r2SCAN meta-GGA run on Ti3ON in Pm, (10-1) surface finished: surface energy per unit area = 1.97 J/m2
SevenNet-l3i5 (machine-learned potential) run on RbGaP in C2/m, monoclinic, (010) slab, film 9.9 angstroms in thickness finished: surface energy per unit area = 0.22 J/m2
r2SCAN+rVV10 run on perovskite SrSnO3 in Pnma, orthorhombic, (101) slab finished: surface energy per unit area = 1.52 J/m2
r2SCAN meta-GGA run on RbLa2Se3 in P6_3/mmc, hexagonal, (0001) slab finished: surface energy per unit area = 0.43 J/m2
r2SCAN meta-GGA run on InGa3Al2As6 in C2, monoclinic, (100) slab, film 12.1 angstroms in thickness finished: surface energy per unit area = 0.77 J/m2
r2SCAN meta-GGA run on BaLa2ZnO5 in I4/mcm, (101) surface, ending in half a plane of O over La finished: surface energy per unit area = 1.06 J/m2
DFT-LDA run on Ba3P in C2/m, (001) surface finished: surface energy per unit area = 0.28 J/m2
r2SCAN meta-GGA run on Ba2Ag2AsSb in P-6m2, hexagonal, (11-20) slab, film 4.7 angstroms in thickness finished: surface energy per unit area = 0.68 J/m2
r2SCAN+SOC run on Hf2CN in P4/nmm, tetragonal, (110) slab, film 6.8 angstroms in thickness (remark: doubtful: it includes the strain energy of another functional's geometry) finished: surface energy per unit area = 1.75 J/m2
r2SCAN meta-GGA run on Rh8In in I4/mmm, tetragonal, (110) slab, film 11.5 angstroms in thickness finished: surface energy per unit area = 2.50 J/m2
r2SCAN+rVV10 run on Na3HfNbSi3O12 in Cc, monoclinic, (010) slab (remark: perhaps lowered by a distortion) finished: surface energy per unit area = 1.54 J/m2
r2SCAN meta-GGA run on rutile TaO2, (110) slab, top layer O, then Ta2O2 finished: surface energy per unit area = 1.27 J/m2
r2SCAN+rVV10 run on Hg4Be3SnTe8 in P-4, tetragonal, (102) slab finished: surface energy per unit area = 0.23 J/m2
r2SCAN meta-GGA run on Hf2ZrN4 in Pnma, orthorhombic, (001) slab finished: surface energy per unit area = 1.47 J/m2
r2SCAN+rVV10 run on Zn5Se4S in Imm2, (152) surface finished: surface energy per unit area = 0.58 J/m2
r2SCAN meta-GGA run on Y3CuGeS7 in P6_3, hexagonal, (10-11) slab finished: surface energy per unit area = 0.74 J/m2
r2SCAN meta-GGA run on Dy2Tl in Pmmn, (100) surface finished: surface energy per unit area = 0.93 J/m2
r2SCAN+rVV10 run on Zn2Sn2As3P in C2, (001) surface, ending in half a plane of As over Zn finished: surface energy per unit area = 0.87 J/m2
HSE06 hybrid DFT run on GaAlBAs3 in Imm2, (100) surface, 7.5 Å film (remark: doubtful: it includes the strain energy of another functional's geometry) finished: surface energy per unit area = 0.71 J/m2
r2SCAN meta-GGA run on MoSn2 in P6_222, hexagonal, (10-11) slab, top layer Sn, then Sn and MoSn finished: surface energy per unit area = 1.11 J/m2
r2SCAN meta-GGA run on HgZn3Si4As8 in P222_1, orthorhombic, (110) slab finished: surface energy per unit area = 0.70 J/m2
HSE06 hybrid DFT run on Be2HgZnSe4 in Cm, (010) surface, 7.7 Å film finished: surface energy per unit area = 0.19 J/m2
SevenNet-l3i5 (machine-learned potential) run on KAuSe in Cmcm, orthorhombic, (010) slab, film 8.1 angstroms in thickness finished: surface energy per unit area = 0.13 J/m2
MACE-MPA-0 (machine-learned potential) run on HfTiCu3 in P4/nmm, tetragonal, (100) slab, film 9.5 angstroms in thickness finished: surface energy per unit area = 1.86 J/m2